crystal & space group & case & functional & density of states within about 0.2 eV of the Fermi level [states/eV per atom] \\
\hline
MoNi2 & P6/mmm & (10-10) surface, 10.5 Å film & DFT-PBEsol & 1.108 \\